DFT results

Th2IrI2 (C2/m, monoclinic) / r2SCAN+rVV10 / energy above the convex hull 0.0 meV atom⁻¹ / atomisation energy per atom 5.92 eV/atom / total DOS at the Fermi energy 0.53 per eV per atom / Sommerfeld parameter γ from the bare DOS at E$_{F}$ 6.25 mJ/(mol K²) / density 8.98 g/cm3 / formation energy E$_{f}$ calculated with spin–orbit coupling (SOC) -1.267 eV/atom
RhNbO4 (P2/c) / r2SCAN / S$_{vib}$(50 K) 4.2 J/(mol K) / S$_{vib}$(100 K) 19.2 J/(mol K) / S$_{vib}$(200 K) 60.6 J/(mol K) / S$_{vib}$(298 K) 99.6 J/(mol K) / S$_{vib}$(600 K) 187.2 J/(mol K) / S$_{vib}$(1000 K) 259.8 J/(mol K)